First-principles data

| formula | symmetry | functional | result |
|---|---|---|---|
| Pd₁₅PtZn₄ | P4/mmm | r2SCAN meta-GGA | absorption cross section per particle volume (C_abs/V) for a small sphere immersed in water, 400 to 700 nm 17 μm²/μm³; absorption cross section per particle volume (C_abs/V) for a small sphere immersed in water, 700 to 1350 nm 3.6 μm²/μm³ |
| TiNi₁₄Cu | P4/mmm | r2SCAN + spin-orbit coupling | orbital magnetic moment of titanium with spins along c -0.005 μ_B; orbital contribution to the Ti magnetic moment with spins oriented along the a axis -0.008 μ_B |